Computed values

formula  space group  method  remark  result
Rb5CuBiP  R3m  DFT-PBEsol  -  unit cell volume (hexagonal axes) 870.3 Å³; number of atoms in the cell 24
BaLaCuS3  P21/m  PET-MAD-S 1.6 (machine-learned potential)  -  unit cell volume 317.1 Å³; number of atoms in the cell 12
CsSbF6  R-3  PET-OMAD-S (machine-learned potential)  -  unit cell volume (hexagonal axes, Z = 3) 453.0 Å³
Cu3In  P63/mmc  DFT-r2SCAN  -  unit cell volume 110.7 Å³; number of formula units Z 2
W2CoIn  Cmcm  DFT-r2SCAN  -  volume of the conventional unit cell (Z = 4) 264.2 Å³
K2CuP2O7  P-421m  r2SCAN+rVV10  -  volume of the conventional unit cell 350.2 Å³; number of formula units Z 2
WPdTe3Se  P3m1  DFT-r2SCAN  doubtful: it relaxed to a cell whose proportions differ from the given one's by over 8%  unit cell volume (6 atoms) 158.1 Å³
Li3Pu3VS8  R-3m  DFT-r2SCAN  -  unit cell volume (hexagonal axes, 45 atoms) 962.6 Å³
Cd2MoO4(SeO3)  P21  DFT-HSE06  -  volume of the conventional unit cell (Z = 2) 363.2 Å³; volume per atom 16.51 Å³
Hf3Se4  C2/m  DFT-r2SCAN  -  unit cell volume (14 atoms) 307.2 Å³
RuAs4  C2221  DFT-r2SCAN  -  volume of the unit cell 378.5 Å³; number of atoms in the cell 20
MgZr4InC2  P-6m2  DFT-PBEsol  -  volume of the unit cell 146.3 Å³; number of formula units Z 1; volume per atom 18.29 Å³
NaGaSe2  Pna21  DFT-PBE  -  volume of the unit cell (16 atoms) 449.6 Å³; volume per atom 28.10 Å³
Pd5Sn  C2/m  HISS  -  conventional cell volume 185.9 Å³; number of formula units Z 2; volume per atom 15.49 Å³
Cu2GaAlO4  P-3m1  DFT-r2SCAN  -  cell volume 83.28 Å³; number of formula units Z 1
Mg2HfO4  Imma  r2SCAN+D3(BJ)-ATM  -  unit cell volume 325.3 Å³; number of formula units Z 4
LiTaS3  R3c  DFT-PBE  -  unit cell volume (hexagonal axes, 30 atoms) 580.6 Å³
Li3TeI  P-3m1  r2SCAN+rVV10  -  unit cell volume (20 atoms) 532.4 Å³
MgAl  R-3m  EAM (force field)  -  cell volume V (hexagonal axes) 115.5 Å³; number of atoms in the cell 6
TlBiF4  P3121  DFT-PBE  -  unit-cell volume (Z = 3) 347.4 Å³
Sc4Te3Se  Pm-3m  DFT-PBEsol  -  unit-cell volume 186.5 Å³; number of formula units Z 1
SrCaVF6  P-31c  r2SCAN+U  -  cell volume 284.6 Å³; number of formula units Z 2
Ba2AlOsO6  Fm-3m  DFT-r2SCAN  -  conventional cell volume 495.6 Å³; number of atoms in the cell 40; volume per atom 12.39 Å³
WMoP3Sb  Cm  BLYP  -  cell volume (12 atoms) 213.4 Å³; volume per atom 17.78 Å³